Calculated properties

[DFT-r2SCAN] NdMg2Ni9 [R-3m]: neodymium 5d density of states at the Fermi energy per eV per neodymium atom = 0.30, nickel 3d density of states at the Fermi energy per eV per nickel atom = 0.71
[DFT-r2SCAN] LaIr2Si [Cmcm]: (ρλ)_max (worst transport axis) = 38.6 ×10⁻¹⁶ Ω m²